DFT results

crystal, symmetry, functional, result
Na2MgB4N4H20, I41/a, r2SCAN, hole mass (in the ab plane) 4.9 m_e; hole mass (along c) 50 m_e
intermetallic BaLa2Pt9, R-3m, r2SCAN, unscreened plasma energy of free electrons 3.06 eV; least unscreened plasma energy over polarisations 2.33 eV; plasmonic quality −ε1/ε2 at 633 nm 0.11; sunlight absorbed by an opaque piece 41 %; daylight through a 10 nm film 21 %; width of hyperbolic range 0.00 eV
intermetallic V3W13, Amm2, r2SCAN, mean Bader charge (V) 0.79 e; mean Bader charge (W) -0.18 e
C18H20Ag2N8, P-1, r2SCAN+rVV10, field gradient Vzz (Ag) -34.5 ×10²¹ V/m²; field gradient's asymmetry (Ag) 0.06